Calculated properties

## Al2CaS4 [No. 97], +0.8% uniaxial strain along [100]
PBEsol results
strain-induced change in total energy: 0.158 meV/atom
longitudinal stress in uniaxial tension (+) or compression (−): 0.333 GPa

## rutile (TiO2), +5.4% shear strain between [110] and [001]
r2SCAN results
strain-induced change in total energy: 12.12 meV/atom
shearing stress: 6.914 GPa

## Ni2UGe2 [No. 139], +3% biaxial strain in the (100) plane
PET-OMat-S (machine-learned potential) results
strain-induced change in total energy: 14.11 meV/atom
mean in-plane stress (negative in compression): 4.636 GPa

## WZnN2 [No. 194], -1.5% biaxial strain in the (10-10) plane
r2SCAN results
strain-induced change in total energy: 8.487 meV/atom
mean in-plane stress (negative in compression): -9.340 GPa